Ba3In2Al (P21/c) by r²SCAN => energy above hull 100 meV/atom, cohesive energy 2.80 eV/atom, states at Fermi level 0.60 per eV per atom, unenhanced Sommerfeld coefficient 8.46 mJ/(mol K²), density 4.71 g/cm³